Computed values

[r2SCAN+rVV10] Fm3̄m BaO(100) on Fd3̄m Ge(110), lattice match 2: ideal work of separation = 0.787 J/m^2, shortest nearest-neighbour distance across the interface = 1.88 Å, interface dipole = -2.67 eV
[HSE] Li5Mn5O12 [C2/m]: size of the largest magnetic moment inside any manganese atomic sphere = 3.31 Bohr magnetons
[r2SCAN+U] NiTi₂O₂(PO₄)₂ [P2₁/c]: b-axis electron effective mass = 4.8 m_0, electron mass in a direction 24° away from the perpendicular to the b–c plane = 6.9 m_0, electron effective mass m_e* at 24° from c = 19 m_0
[r2SCAN shifted to the HSE06 gap] Ga(SO₄)F [P1̄]: n(0) = 1.62, high-frequency dielectric constant ε_∞ = 2.61, index of refraction n for 589 nm light = 1.63, double refraction at long wavelengths = 0.017, birefringence Δn at 589 nm = 0.019, reciprocal dispersive power = 81